Computed values

According to r²SCAN+U, MnO<sub>3</sub>Pm (Pnma) (remark: 4f levels left out) has a distance to the convex hull of 0.0 meV per atom, a ρ of 6.89 g/cm^3 and a total magnetic moment without the 4f contribution of 4 μB per formula unit.
According to r²SCAN, Cs<sub>2</sub>CuF<sub>6</sub>Rb (Fm-3m) has a distance to the convex hull of 0.0 meV per atom, an atomization energy per atom of 3.71 eV per atom and a ρ of 4.64 g/cm^3.
At the r²SCAN+rVV10 level, C<sub>5</sub>H<sub>4</sub>O<sub>3</sub> (P2<sub>1</sub>2<sub>1</sub>2<sub>1</sub>) shows a distance to the convex hull of 247 meV per atom, an atomization energy per atom of 5.16 eV per atom and a ρ of 1.60 g/cm^3.
At the r²SCAN level, Lu<sub>2</sub>MoO<sub>6</sub> (C2/c) shows a distance to the convex hull of 0.0 meV per atom, an atomization energy per atom of 6.65 eV per atom and a ρ of 8.21 g/cm^3.